First-principles data

r2SCAN run on Sc3Pt2Si3 [Cmcm] finished: E_above_hull = 13 meV atom⁻¹, cohesive energy = 5.85 eV per atom, DOS at the Fermi level = 0.30 per eV per atom, unenhanced Sommerfeld coefficient γ = 5.76 mJ/(mol K²), mass per unit volume = 7.40 g/cm^3, formation energy with SOC = -1.159 eV per atom